r2SCAN meta-GGA run on SrIn14TcO24 (P-1) finished: cell volume = 530.0 Å³, number of atoms in the cell = 40, volume per atom = 13.25 Å³
r2SCAN meta-GGA run on K2Sb4O11 (Pmma, No. 51) finished: unit cell volume = 1088 Å³, number of formula units Z = 4, volume per atom = 16.00 Å³
HSE06 hybrid DFT run on AgBi3O6 (P2/m) finished: unit cell volume = 153.6 Å³, number of atoms in the cell = 10
r2SCAN+U run on Sr10CoFe4Mo5O30 (P-1, No. 2) finished: volume of the unit cell (50 atoms) = 623.5 Å³
r2SCAN+rVV10 run on CsEuAsS3 (P21/c, No. 14) finished: unit cell volume (24 atoms) = 667.0 Å³
SevenNet-0 (machine-learned potential) run on AgLuO2 (I41/amd, No. 141) finished: cell volume = 221.5 Å³, number of atoms in the cell = 16, volume per atom = 13.84 Å³
RPBE run on α-VIr (Cmmm, No. 65) finished: conventional cell volume (Z = 4) = 112.3 Å³, volume per atom = 14.04 Å³
HSE06 hybrid DFT run on BeAg2I4 (I-42m, No. 121) finished: unit-cell volume (14 atoms) = 508.6 Å³
DFT (PBEsol) run on Zr3B2 (P4/mbm) finished: cell volume V = 147.0 Å³, number of formula units Z = 2
PET-MAD-S 1.6 (machine-learned potential) run on AlGa3Se6 (Cm, No. 8) finished: volume of the conventional unit cell = 557.7 Å³, number of formula units Z = 2
rev-vdW-DF2 run on Bi8Se9 (R-3m) finished: unit cell volume (hexagonal axes, Z = 3) = 1558 Å³
r2SCAN+SOC run on Pb7Bi2 (P-31m) finished: unit cell volume (Z = 1) = 284.4 Å³